| formula | space group | functional | remark | total magnetic moment [μB/formula unit] |
|---|---|---|---|---|
| Y2SeS2 | Pnma | vdW-DF-cx | - | 0.00 |
| AgCrTe4 | P2/m | PBEsol | not the ground state | 2.62 |
| Pb2TlSm | P4/mmm | r2SCAN | 4f moments left out | 0.00 |
| Cu3MoAsSe3 | Pma2 | SCAN | - | 0.00 |